First-principles data

Calculations on monoclinic PtAuF4 (#12) with SevenNet-0 (machine-learned potential) yield a unit-cell volume (12 atoms) of 200.7 Å³ and a volume per atom of 16.72 Å³.

Calculations on tetragonal Be4B (#129) with r²SCAN yield a unit-cell volume (Z = 2) of 78.50 Å³.

With r²SCAN, we obtain for monoclinic Ag2Pd3S4 (#14) a unit-cell volume of 329.6 Å³, a number of formula units Z of 2 and a volume per atom of 18.31 Å³.

Calculations on hexagonal ScIn2Bi2As (#187) with PBE+D3(BJ) yield a unit-cell volume (6 atoms) of 207.9 Å³ and a volume per atom of 34.65 Å³.

With HSE06+D3(BJ), we obtain for monoclinic Hf2TaNbS4Se4 (#12) a unit-cell volume (24 atoms) of 493.2 Å³.

Calculations on tetragonal Ni2CuSn (#123) with LDA yield a unit-cell volume of 49.83 Å³ and a number of atoms in the cell of 4.

With PET-MAD-S 1.6 (machine-learned potential), we obtain for trigonal W4Nb5 (#164) a unit-cell volume of 154.4 Å³, a number of atoms in the cell of 9 and a volume per atom of 17.16 Å³.

With r²SCAN, we obtain for triclinic Cu2C3S3 (#2) a unit-cell volume (16 atoms) of 235.7 Å³.

With PBEsol+D3, we obtain for orthorhombic PbSiGe6 (#38) a unit-cell volume of 388.2 Å³ and a number of atoms in the cell of 16.

Calculations on zinc blende AlP (#216) with LDA yield a unit-cell volume (Z = 4) of 160.0 Å³ and a volume per atom of 20.00 Å³.

With GGA-PBEsol, we obtain for NbCo2Ni (R-3m) a unit-cell volume (hexagonal axes, 36 atoms) of 419.5 Å³.

Calculations on monoclinic Hg2P3 (#12) with GGA-PBEsol yield a unit-cell volume of 455.0 Å³ and a number of formula units Z of 4.

With GGA-PBEsol, we obtain for cubic Zn4TeO7 (#216) a unit-cell volume of 644.2 Å³ and a number of formula units Z of 4.

With r²SCAN, we obtain for rhombohedral Hf3MoC4 (#166) a unit-cell volume (hexagonal axes) of 284.9 Å³ and a number of formula units Z of 3.

With r²SCAN, we obtain for tetragonal Co3Si (#140) a unit-cell volume (Z = 4) of 169.4 Å³ and a volume per atom of 10.59 Å³.

Calculations on monoclinic CsNaH2O2 (#6) with GGA-PBEsol yield a unit-cell volume of 107.8 Å³ and a number of formula units Z of 1.

With PET-MAD-S 1.6 (machine-learned potential), we obtain for monoclinic Hf3Mo3CN5 (#10) a unit-cell volume (12 atoms) of 131.8 Å³.

Calculations on rhombohedral La12RhIr6 (#148) with r²SCAN yield a unit-cell volume (hexagonal axes) of 1742 Å³ and a number of atoms in the cell of 57.

Calculations on orthorhombic ZnNiO2 (#47) with HSE yield a unit-cell volume (Z = 1) of 37.70 Å³.

With HSE, we obtain for cubic ordered In0.25Al0.75As (#215) a unit-cell volume (8 atoms) of 193.3 Å³.

Calculations on trigonal HgZn3S4 (#156) with Stillinger-Weber (force field) yield a unit-cell volume of 168.5 Å³, a number of formula units Z of 1 and a volume per atom of 21.06 Å³.

With TPSS, we obtain for monoclinic Sb2RuTiO6 (#12) a unit-cell volume (20 atoms) of 255.4 Å³.

Calculations on Tl3VS4 (I-43m) with r²SCAN yield a unit-cell volume of 437.4 Å³, a number of atoms in the cell of 16 and a volume per atom of 27.34 Å³.

With r²SCAN, we obtain for monoclinic Ba3Sr3As2PBr3 (#8) a unit-cell volume of 854.6 Å³ and a number of formula units Z of 2.